compound & space group & theory & remark & result & measured \\
\hline
rhombohedral Al1 Fe1 & R$\bar{3}$m, no. 166 & DFT (r2SCAN) & - & convex hull distance ΔE$_{hull}$ 11 meV atom⁻¹; cohesive energy 4.36 eV/atom; density of states at the Fermi energy 0.57 per eV per atom; bare electronic specific heat coefficient γ 2.68 mJ/(mol K²); calculated density 5.23 g/cm^3 & Al1 Fe1 (Pm-3m): density 5.6 g/cm³ \\
tetragonal Ir1 Li1 Sn4 & I4/mcm, no. 140 & PBEsol+DMFT at 600 K with a fixed double counting & - & DMFT magnetic-ion character of the band-edge states (lesser of the two edge values, 0 if there is no gap or a broad band defines it) 0.00 %; electronic heat capacity coefficient by DMFT 3.90 mJ/(mol K²) & - \\
hexagonal As2 Pt1 Ti6 & P$\bar{6}$2m, no. 189 & DFT (r2SCAN) & - & convex hull distance ΔE$_{hull}$ 41 meV atom⁻¹; cohesive energy 5.25 eV/atom; density of states at the Fermi energy 0.73 per eV per atom; bare electronic specific heat coefficient γ 15.48 mJ/(mol K²); calculated density 7.16 g/cm^3; formation energy per atom including spin-orbit coupling -0.858 eV/atom & - \\
Si–C–N–H glass (31 at.% Si, 35 at.% C, 16 at.% N and 18 at.% H, mass density 2.638 g cm⁻³) & - & r²SCAN+rVV10 & a learned potential made the glass & phonon entropy S$_{ph}$ (T = 300 K) 1.016 k_B per atom; E$_{ZPE}$ 149 meV atom⁻¹ & - \\